Calculations on amorphous In90Mg10 oxide with r2SCAN+rVV10 (remark: a learned potential made the glass) yield a Cahill-Pohl minimum thermal conductivity at 300 K of 0.90 W/(m K), a Cahill-Pohl minimum thermal conductivity at high temperature of 1.0 W/(m K), a longitudinal speed of sound of 5.05 km/s and a transverse speed of sound of 2.51 km/s.